At the r2SCAN level, the sodium protactinium phosphide NaPa3P4 in R-3m shows a unit cell volume (hexagonal axes, Z = 3) of 554.9 Å³.
According to HSE06, tantalum pentafluoride in C2/m has a unit cell volume (48 atoms) of 890.4 Å³ and a volume per atom of 18.55 Å³.
According to r2SCAN+rVV10, Ag2SnBi in Pbcm has a unit cell volume of 382.9 Å³, a number of atoms in the cell of 16 and a volume per atom of 23.93 Å³.
At the PBE level, FeTeS in P21/c shows a unit cell volume of 207.6 Å³ and a number of formula units Z of 4.
At the PBE level, CoSbAs in P21/c shows a unit cell volume (12 atoms) of 215.3 Å³ and a volume per atom of 17.94 Å³.
At the HSE06 level, the calcium zirconium niobium boride CaZrNb2B8 in Immm shows a unit cell volume (24 atoms) of 236.8 Å³.
At the HSEsol level, the potassium silver telluride KAgTe in P63/mmc shows a unit cell volume (Z = 2) of 186.3 Å³ and a volume per atom of 31.05 Å³.
At the HSE06 level, MgMnCuPt intermetallic in F-43m (remark: not the ground state) shows a unit cell volume of 244.8 Å³, a number of atoms in the cell of 16 and a volume per atom of 15.30 Å³.
According to r2SCAN, Mn3N in P-6m2 has a unit cell volume (Z = 1) of 36.18 Å³.
According to PBE, WGePbO6 in P2 has a unit cell volume of 203.5 Å³ and a number of formula units Z of 1.
At the r2SCAN level, the magnesium zirconium tantalum nitride Mg3Zr2TaN6 in C2/m shows a unit cell volume (24 atoms) of 265.7 Å³.
According to r2SCAN, cubic K2PtBr6 in Fm-3m has a unit cell volume of 1119 Å³ and a number of formula units Z of 4.
At the r2SCAN+rVV10 level, MgW2N4 in R-3m shows a unit cell volume (hexagonal axes, Z = 3) of 220.3 Å³ and a volume per atom of 10.49 Å³.
According to HSE06, Cd4ZnS4Te in Imm2 has a unit cell volume of 520.4 Å³ and a number of formula units Z of 2.
At the PBE level, the aluminum indium gallium nitride Al4InGa3N8 in P-4 shows a unit cell volume of 186.4 Å³ and a number of formula units Z of 1.
According to PBEsol, Sc2PbC in R-3m has a unit cell volume (hexagonal axes, Z = 3) of 220.1 Å³ and a volume per atom of 18.34 Å³.